Computed values

| crystal | space group | theory | result |
|---|---|---|---|
| hexagonal Cu5Ta3 | No. 187 | SevenNet-0 (machine-learned potential) | volume of the conventional unit cell (8 atoms) 117.1 Å³ |
| rhombohedral Be2BCN | No. 160 | HSE06 | volume of the conventional unit cell (hexagonal axes, Z = 3) 101.5 Å³; volume per atom 6.770 Å³ |
| InTe | P63/mmc | SevenNet-0+D3(BJ) (machine-learned potential) | volume of the conventional unit cell (8 atoms) 284.7 Å³; volume per atom 35.59 Å³ |
| trigonal HfZr2MoN4 | No. 156 | PBEsol | volume of the conventional unit cell 89.23 Å³; number of atoms in the cell 8 |